Calculated properties

With rMS-RPBEl, we obtain for the (010) surface of HgSnS (P21/m) (11.9 Å film) (remark: doubtful: the gap is so narrow that the bands may be crossed or inverted) a calculated electronic band gap of 0.08 eV.
Calculations on Mg3Ir3Ga2 (No. 71) with r²SCAN yield an unscreened intraband plasma energy of 4.65 eV, a minimum unscreened plasma energy over polarizations of 3.37 eV, a lowest plasmon frequency of 17.06 eV, a plasmonic quality factor −ε1/ε2 at 633 nm of 0.23, a total solar absorptance of an opaque surface of 40 % and a visible light transmission (VLT) through a 10 nm film of 32 %.